First-principles data

As6 Be1 Ge3 Zn2 in C2, no. 5 by HSEsol -> unit cell volume 505.8 Å³, number of atoms in the cell 24
C6 Hf1 Pb1 Si2 Ti8 in R3m, no. 160 by r²SCAN -> conventional cell volume (hexagonal axes, Z = 3) 695.5 Å³, volume per atom 12.88 Å³
CaYS2 (calcium yttrium sulfide) in P63/mmc, no. 194 by mBEEF -> unit cell volume 179.7 Å³, number of formula units Z 2, volume per atom 22.46 Å³
N4 Si2 Zr1 in Cc, no. 9 by PBE -> cell volume V (Z = 4) 307.6 Å³, volume per atom 10.98 Å³